Calculated properties

## BePbP2 in I-42d
r²SCAN results
conventional cell volume (Z = 4): 334.6 Å³
volume per atom: 20.91 Å³

## stannite-type ZnCu₂GeS₄
SOGGA11 results
unit-cell volume (16 atoms): 301.7 Å³